{"compound": "Ni5Rh4Ru", "space_group": "P3m1", "method": "DFT (PBEsol)", "unit-cell volume [Å³]": 121.9, "number of atoms in the cell": 10, "volume per atom [Å³]": 12.19}
{"compound": "Pt6WV", "space_group": "P-6m2", "method": "HISS+SOC", "conventional cell volume [Å³]": 117.4, "number of formula units Z": 1, "volume per atom [Å³]": 14.67}
{"compound": "La2MgO4", "space_group": "P42/ncm", "method": "r2SCAN meta-GGA", "volume of the unit cell [Å³]": 385.8, "number of atoms in the cell": 28}
{"compound": "zinc-blende CuCl", "method": "DFT (PBE)", "volume of the conventional unit cell [Å³]": 163.0, "number of formula units Z": 4}
{"compound": "Zn2ScHf", "space_group": "Fm-3m", "method": "WC", "unit cell volume (16 atoms) [Å³]": 281.6, "volume per atom [Å³]": 17.60}
{"compound": "LiYAuIn", "space_group": "F-43m", "method": "MS-B86bl", "unit-cell volume [Å³]": 318.1, "number of atoms in the cell": 16}
{"compound": "ilmenite-type MgGeO3", "space_group": "R-3", "method": "r²SCAN+U", "volume of the unit cell (hexagonal axes) [Å³]": 291.0, "number of formula units Z": 6}
{"compound": "TlCaI3", "space_group": "P21/m", "method": "rVV10", "cell volume [Å³]": 413.2, "number of atoms in the cell": 10, "volume per atom [Å³]": 41.32}